Simulation summary

SrPb4Se4S (space group #71), -2% biaxial strain in the (100) plane by HSE => first-shell Se bond distance (max.) 3.090 angstrom, εzz (z normal to the (100) plane) 1.532 %